Calculated properties

Crystal & Symmetry & Method & Remark & Longitudinal wave speed c_L [km/s] & Shear sound velocity [km/s] & Average sound velocity [km/s] & Debye temperature T_D [K] & Minimum lattice thermal conductivity κ_min [W/mK] \\
\hline
LaIr2Sb2 & P4/nmm & r²SCAN & metallic, and in good metals electrons carry most of the heat & 3.95 & 1.63 & 1.84 & 196 & 0.51 \\